DFT results

According to r2SCAN, the Sc-Ag-Sn compound Sc3Ag2Sn (Cmmm) has a field gradient Vzz (Ag) of -2.70 ×10²¹ V/m², a field gradient's asymmetry (Ag) of 0.13, a field gradient Vzz (Sn) of 2.71 ×10²¹ V/m² and a field gradient's asymmetry (Sn) of 0.89. At the r2SCAN level, ScFePH (P4/nmm) shows a field gradient Vzz (P) of 0.83 ×10²¹ V/m², a field gradient's asymmetry (P) of 0.00, a field gradient Vzz (H) of -0.05 ×10²¹ V/m², a field gradient's asymmetry (H) of 0.00, a quadrupole coupling size (H) of 0.0037 MHz and a highest NQR line (H) of 0.0028 MHz. According to r2SCAN, the Co-Zn-Al compound Co3ZnAl2 (P4/mmm) has a field gradient Vzz (Zn) of -0.20 ×10²¹ V/m², a field gradient's asymmetry (Zn) of 0.00, a quadrupole coupling size (Zn) of 0.582 MHz, a highest NQR line (Zn) of 0.175 MHz and a field gradient Vzz (Al) of -0.03 ×10²¹ V/m². According to r2SCAN, As1 Ca1 P2 (P-1) has a field gradient Vzz (Ca) of 1.58 ×10²¹ V/m², a field gradient's asymmetry (Ca) of 0.86, a quadrupole coupling size (Ca) of 1.56 MHz, a highest NQR line (Ca) of 0.308 MHz, a field gradient Vzz (As) of -29.9 ×10²¹ V/m² and a field gradient's asymmetry (As) of 0.56. At the r2SCAN+U level, the potassium chromium oxide K4CrO4 (P-1) shows a field gradient Vzz (Cr) of 1.63 ×10²¹ V/m², a field gradient's asymmetry (Cr) of 0.89, a quadrupole coupling size (Cr) of 5.93 MHz and a highest NQR line (Cr) of 3.33 MHz. At the r2SCAN+U level, O24 P6 Sb3 W1 (R3) shows a field gradient Vzz (W) of 1.55 ×10²¹ V/m² and a field gradient's asymmetry (W) of 0.00. At the r2SCAN level, ScFeGe (Pnma) shows a field gradient Vzz (Sc) of -1.02 ×10²¹ V/m², a field gradient's asymmetry (Sc) of 0.44, a quadrupole coupling size (Sc) of 5.40 MHz, a highest NQR line (Sc) of 1.13 MHz, a field gradient Vzz (Fe) of -1.00 ×10²¹ V/m² and a field gradient's asymmetry (Fe) of 0.07. At the r2SCAN level, the Ta-Nb-Ru compound TaNb6Ru (I4/mmm) shows a field gradient Vzz (Ta) of -13.3 ×10²¹ V/m², a field gradient's asymmetry (Ta) of 0.00, a quadrupole coupling size (Ta) of 1016 MHz, a highest NQR line (Ta) of 218 MHz, a field gradient Vzz (Ru) of 1.59 ×10²¹ V/m² and a field gradient's asymmetry (Ru) of 0.00. At the r2SCAN level, ScRh2Ga3 (Cmcm) shows a field gradient Vzz (Sc) of -3.43 ×10²¹ V/m², a field gradient's asymmetry (Sc) of 0.60, a quadrupole coupling size (Sc) of 18.2 MHz, a highest NQR line (Sc) of 3.76 MHz, a field gradient Vzz (Rh) of -5.17 ×10²¹ V/m² and a field gradient's asymmetry (Rh) of 0.55. According to r2SCAN, Li2 Mg1 Se4 Te1 (Imma) has a field gradient Vzz (Mg) of 0.55 ×10²¹ V/m², a field gradient's asymmetry (Mg) of 0.12, a quadrupole coupling size (Mg) of 2.63 MHz, a highest NQR line (Mg) of 0.788 MHz, a field gradient Vzz (Te) of -9.46 ×10²¹ V/m² and a field gradient's asymmetry (Te) of 0.17. According to r2SCAN+rVV10, TlSrSeI (R3m) has a field gradient Vzz (Tl) of -4.15 ×10²¹ V/m², a field gradient's asymmetry (Tl) of 0.00, a field gradient Vzz (Sr) of 0.80 ×10²¹ V/m², a field gradient's asymmetry (Sr) of 0.00, a quadrupole coupling size (Sr) of 5.89 MHz and a highest NQR line (Sr) of 0.981 MHz. At the r2SCAN+U+rVV10 level, the cesium holmium manganese chloride CsHoMnCl6 (P312) shows a field gradient Vzz (Cs) of -5.44 ×10²¹ V/m², a field gradient's asymmetry (Cs) of 0.00, a quadrupole coupling size (Cs) of 0.451 MHz, a highest NQR line (Cs) of 0.097 MHz, a field gradient Vzz (Mn) of -0.34 ×10²¹ V/m² and a field gradient's asymmetry (Mn) of 0.00. According to r2SCAN, the Ca-Al compound Ca2Al (C2/m) has a field gradient Vzz (Al) of -0.79 ×10²¹ V/m², a field gradient's asymmetry (Al) of 0.97, a quadrupole coupling size (Al) of 2.79 MHz and a highest NQR line (Al) of 0.740 MHz. At the r2SCAN+U level, K3Ag2PuBr9 (C2/m) shows a field gradient Vzz (Ag) of 1.80 ×10²¹ V/m² and a field gradient's asymmetry (Ag) of 0.56. At the r2SCAN level, Y4C2P (Cmcm) shows a field gradient Vzz (C) of 0.36 ×10²¹ V/m², a field gradient's asymmetry (C) of 0.57, a field gradient Vzz (P) of -3.34 ×10²¹ V/m² and a field gradient's asymmetry (P) of 0.52. According to r2SCAN+rVV10, C8H8HgN4S2 (Fdd2) has a field gradient Vzz (S) of 20.0 ×10²¹ V/m², a field gradient's asymmetry (S) of 0.94, a quadrupole coupling size (S) of 33.6 MHz and a highest NQR line (S) of 19.1 MHz. According to r2SCAN, the Ni-Rh-Ga compound NiRh4Ga5 (P4/mmm) has a field gradient Vzz (Ni) of 0.13 ×10²¹ V/m², a field gradient's asymmetry (Ni) of 0.00, a quadrupole coupling size (Ni) of 0.507 MHz and a highest NQR line (Ni) of 0.254 MHz. At the r2SCAN level, C6 Co1 N6 Y1 (P63/mmc) shows a field gradient Vzz (Y) of -9.98 ×10²¹ V/m², a field gradient's asymmetry (Y) of 0.00, a field gradient Vzz (Co) of -0.172 ×10²¹ V/m², a field gradient's asymmetry (Co) of 0.00, a quadrupole coupling size (Co) of 1.75 MHz and a highest NQR line (Co) of 0.375 MHz. According to r2SCAN, Cr1 Pm6 S14 Si2 (P1) has a field gradient Vzz (Cr) of -5.85 ×10²¹ V/m², a field gradient's asymmetry (Cr) of 0.15, a quadrupole coupling size (Cr) of 21.2 MHz and a highest NQR line (Cr) of 10.7 MHz. According to r2SCAN, Bi2 Ge1 Zr5 (Pbam) has a field gradient Vzz (Ge) of 9.16 ×10²¹ V/m², a field gradient's asymmetry (Ge) of 0.29, a quadrupole coupling size (Ge) of 43.4 MHz, a highest NQR line (Ge) of 7.18 MHz, a field gradient Vzz (Bi) of -11.4 ×10²¹ V/m² and a field gradient's asymmetry (Bi) of 0.26. At the r2SCAN+U level, the magnesium cobalt iron oxide MgCoFe4O8 (R3m) shows a field gradient Vzz (Mg) of -0.24 ×10²¹ V/m², a field gradient's asymmetry (Mg) of 0.00, a quadrupole coupling size (Mg) of 1.16 MHz, a highest NQR line (Mg) of 0.349 MHz, a field gradient Vzz (Co) of 0.108 ×10²¹ V/m² and a field gradient's asymmetry (Co) of 0.00. According to r2SCAN+rVV10, Cs4CuAgAs2 (C2/m) has a field gradient Vzz (Cs) of -6.84 ×10²¹ V/m², a field gradient's asymmetry (Cs) of 0.16, a quadrupole coupling size (Cs) of 0.567 MHz, a highest NQR line (Cs) of 0.121 MHz, a field gradient Vzz (Cu) of -8.92 ×10²¹ V/m² and a field gradient's asymmetry (Cu) of 0.12. According to r2SCAN, Y4PdAg (F-43m) has a field gradient Vzz (Pd) of 12.9 ×10²¹ V/m², a field gradient's asymmetry (Pd) of 0.00, a quadrupole coupling size (Pd) of 206 MHz, a highest NQR line (Pd) of 61.8 MHz, a field gradient Vzz (Ag) of 0.50 ×10²¹ V/m² and a field gradient's asymmetry (Ag) of 0.00. According to r2SCAN+rVV10, the cesium holmium sulfide CsHoS2 (R-3m) has a field gradient Vzz (Cs) of -18.5 ×10²¹ V/m², a field gradient's asymmetry (Cs) of 0.00, a quadrupole coupling size (Cs) of 1.53 MHz, a highest NQR line (Cs) of 0.328 MHz, a field gradient Vzz (S) of -0.28 ×10²¹ V/m² and a field gradient's asymmetry (S) of 0.00.